Simulation summary

Calculations on cesium aluminum hydride (Cs3Al2H9) in P63/mmc, hexagonal with DFT (r2SCAN) yield a valence-band hole effective mass within the ab plane of 3.6 mₑ and a hole effective mass along the c axis of 3.7 mₑ. Calculations on LiTl2ScF6 in Fm-3m with DFT (r2SCAN) yield a hull distance of 0.0 meV per atom, an atomization energy per atom of 4.63 eV per atom, a volumetric mass density of 6.59 g/cm³ and an E_form (SOC) of -3.086 eV per atom. Calculations on titanium niobium selenide (TiNbSe4) in P2/m, monoclinic with r2SCAN+D3(BJ) yield a wavenumber of the lowest-lying optical phonon at the Brillouin zone centre (negative if imaginary) of 106.4 cm^-1. Calculations on Nb6C3N2 in C2/m with WC (remark: doubtful: it includes the strain energy of another functional's geometry) yield an enthalpy of formation of -0.99 eV per atom. With r2SCAN+rVV10, we obtain for Fm-3m Co2MnGe(110) on Cmc21 HfGeTe4(010) a shortest nearest-neighbour distance across the interface of 2.50 angstrom and an interface dipole Δ of -0.09 eV. Calculations on a sheet of Nb2Sn3S10 in C2/m (2 layers) with vdW-DF-cx (remark: doubtful: the gap is so narrow that the bands may be crossed or inverted) yield a calculated band gap of 0.08 eV. Calculations on β-ZrSi in Cmcm (-2% uniaxial strain along [001]) with DFT (r2SCAN) yield a longest Si–X distance (X = first-shell neighbor) of 2.935 angstrom and an average lateral strain of 0.595 %. Calculations on intermetallic Ru2Ir in Pnma, orthorhombic with DFT (r2SCAN) yield a N(EF) with SOC of 0.76 per eV per atom and an E_coh (SOC) of 6.26 eV per atom.